Computed values

formula; space group; functional; unit cell volume [Å³]; number of atoms in the cell
VZn5; Cmmm; r2SCAN meta-GGA; 168.5; 12
TiW2O8; P-3m1; HSE06+D3; 170.3; 11